crystal  symmetry  method  volume of the unit cell (Z = 2) [Å³]
AuGeAs<sub>2</sub>Te<sub>5</sub>  P2/m  r2SCAN+rVV10  521.8